Calculated properties

Crystal, Case, Theory, Remark, Electron barrier [eV], Hole barrier [eV]
germanium substituting for gallium at the Pt(311)/GaN(10-10) interface, areal density 2.02 × 10¹⁴ cm⁻², r²SCAN, a lone dopant may differ; an idealized interface; this method failed its lab check on Si and Ge, 1.08, 1.28
CaAu5/GaN(0001) stack, -, r2SCAN with HSE06 band edges, this method failed its lab check, 1.23, 1.92